Simulation summary

AlInS₅Sr₂ [Cmc2₁]; r2SCAN; spontaneous polarisation: 34.8 μC/cm2; switching energy barrier ΔE (upper limit): 158 meV/atom; upper bound on the polar well depth: 141 meV/atom; upper limit of the intrinsic coercive field: 79.5 MV/cm; energy of the nonpolar reference structure relative to the polar phase: 141 meV/atom
AgCrSe2 [R3m]; r2SCAN; spontaneous polarisation: 13.3 μC/cm2; switching energy barrier ΔE (upper limit): 65.0 meV/atom; upper bound on the polar well depth: 11.2 meV/atom; upper limit of the intrinsic coercive field: 106 MV/cm; energy of the nonpolar reference structure relative to the polar phase: 11.2 meV/atom
Bi₂CrO₆ [Aea2]; r2SCAN; spontaneous polarisation: 20.3 μC/cm2; switching energy barrier ΔE (upper limit): 0.2 meV/atom; upper bound on the polar well depth: 0.2 meV/atom; energy of the nonpolar reference structure relative to the polar phase: 0.2 meV/atom
CdBeSe2 [Pmc21]; r2SCAN; spontaneous polarisation: 59.4 μC/cm2; switching energy barrier ΔE (upper limit): 227 meV/atom; upper bound on the polar well depth: 227 meV/atom; upper limit of the intrinsic coercive field: 41.7 MV/cm; energy of the nonpolar reference structure relative to the polar phase: 227 meV/atom
Ba3ZrNb4O15 [P4bm]; r2SCAN; spontaneous polarisation: 31.5 μC/cm2; switching energy barrier ΔE (upper limit): 4.9 meV/atom; upper bound on the polar well depth: 4.9 meV/atom; upper limit of the intrinsic coercive field: 2.7 MV/cm; energy of the nonpolar reference structure relative to the polar phase: 4.9 meV/atom
β-Cu₂O₇P₂ [C2/m]; r2SCAN; spontaneous polarisation: 0.0 μC/cm2
AuOSY [P222₁]; r2SCAN; spontaneous polarisation: 0.0 μC/cm2